Computed values

Crystal & Space group & Functional & Result \\
\hline
YCo2Ge2 & I4/mmm & DFT-PBEsol & unit-cell volume 152.4 Å³; number of atoms in the cell 10 \\
Y$_2$Mo$_3$Si$_4$ & P2$_1$/c & DFT (r2SCAN) & unit cell volume (Z = 2) 301.9 Å³; volume per atom 16.77 Å³ \\
HfFeAl & Amm2 & DFT-PBE & unit cell volume (24 atoms) 372.5 Å³; volume per atom 15.52 Å³ \\
silica (SiO$_2$) & I$\bar{4}$2d & DFT (r2SCAN) & volume of the conventional unit cell 400.0 Å³; number of formula units Z 12 \\